DFT results

At the r²SCAN level, tetragonal CuAu$_{4}$Zn$_{3}$ (space group I4/mmm) shows an interband contribution to ε$_{2}$ at 3 eV of 9.9 and an interband contribution to ε$_{2}$ at 5 eV of 4.5. At the GGA-PBEsol level, hexagonal MgNi$_{2}$In (space group P6$_{3}$/mmc) shows an enthalpy of formation of -0.17 eV per atom.